Calculated properties

compound; space group; case; functional; result; measured
trigonal Ag1 F6 Na1 Si1; No. 149; -; r2SCAN shifted to the HSE06 gap; "onset of direct absorption at 1 per μm 6.35 eV; computed onset above band gap 1.24 eV; onset of direct absorption at 10 per μm 8.73 eV; direct absorption at 589 nm 0.00 per μm; efficiency of an ideal solar cell 0.5 μm thick by direct absorption 0.0 %"; -
33R-silicon carbide; -; ε_biax = +2.4% in the (10-10) plane, all other strains zero; HSE06 hybrid DFT; computed band gap 2.67 eV; unstrained SiC (33R, R3m): band gap = 3.0 eV
tetragonal Cs2 Ge1 Mg1 Te4; No. 121; -; r2SCAN meta-GGA; hole mass (harmonic mean over directions) 0.586 m_e; -
tetragonal Fe6 Ge1 Tl1; No. 123; -; HSE06 hybrid DFT; net moment 2.24 μB/atom; -